Computed values

PBEsol run on CoFe5MnGe (P2/m), +3% biaxial strain in the (100) plane finished: DOS spin polarization near E_F = 0.21 %, largest local spin magnetic moment μ_spin = 2.448 μB, energy relative to the unstrained structure = 25.39 meV per atom, half-trace of the in-plane stress tensor (compression negative) = 11.44 GPa
AM05 run on costibite CoSbS (remark: doubtful: it includes the strain energy of another functional's geometry) finished: E_f = -0.39 eV atom⁻¹
r²SCAN+SOC run on RhAgS2 (R-3m) (remark: The undoped crystal's own electrons and holes change the coefficient by 10 μV/K or more up to 10¹⁸ per cm³ at 600 K and up to 10¹⁹ at 900 K, and the second set's often at heavier doping and lower temperature too. Those values, of which some even have their sign reversed, hang on the gap, and on giving electrons and holes the same relaxation time. r2SCAN usually makes a gap too narrow. HSE06 gives these bands a gap of 1.64 eV) finished: Seebeck coefficient S_a of the undoped material at 600 K = -540 μV/K, Seebeck coefficient S_a of the undoped material at 900 K = -373 μV/K, intrinsic Seebeck coefficient along the c axis at 600 K = -503 μV/K, intrinsic Seebeck coefficient along the c axis at 900 K = -369 μV/K
BLYP run on VTiSi2C4 (P3m1), on the lattice of WTiSi2C4 finished: electronic DOS in a window of about ±0.2 eV centered on the Fermi energy = 0.367 states/eV per atom
r²SCAN+SOC run on PtNi3 (Pmmn) finished: net spin magnetization = 0.69 T [experiment: Ni0.75Pt0.25 (alloy): saturation moment per atom = 0.44 μB]
PBEsol run on Ag3NbS3Se (R3m) finished: E_f = -0.46 eV atom⁻¹
r2SCAN run on Nd4N2Se3 (C2/c) finished: Fröhlich α (electrons) = 1.76, electron polaron binding energy E_p = 62 meV, m*_pol (electron) = 1.2 m_e, α_h = 1.98, hole polaron binding energy = 69 meV, hole polaron effective mass = 1.6 m_e
r²SCAN+rVV10 run on GaNaCs2Cl6 (P-3m1) finished: m* of holes parallel to the (001) plane = 2.4 m_e, hole effective mass along the c axis = 7.3 m_e
r²SCAN+rVV10 run on ScSbTe (I4/mmm) finished: perceptual lightness L* = 76, color coordinate a* = 2, CIELAB yellow-blue coordinate b* = 0.00, C* (CIELAB color) = 2
r2SCAN run on ZnAuMgSc (F-43m) finished: Mg–Au nearest-neighbor distance = 2.85 Å, Sc–Au nearest-neighbor distance = 2.85 Å, Sc–Zn nearest-neighbor distance = 2.85 Å
r2SCAN run on Nb5Sr5O17 (Pnnm) finished: single-crystal elastic constant C11 = 224 GPa, single-crystal elastic constant C12 = 50.4 GPa, single-crystal elastic constant C13 = 117 GPa, single-crystal elastic constant C22 = 141 GPa, single-crystal elastic constant C23 = 68.1 GPa, single-crystal elastic constant C33 = 318 GPa
r2SCAN run on Cr5C2 (C2/c) finished: single-crystal elastic constant C44 = 184 GPa, single-crystal elastic constant C55 = 174 GPa, single-crystal elastic constant C66 = 89.0 GPa, single-crystal elastic constant C15 = -20.4 GPa, single-crystal elastic constant C25 = 5.6 GPa, single-crystal elastic constant C35 = -7.7 GPa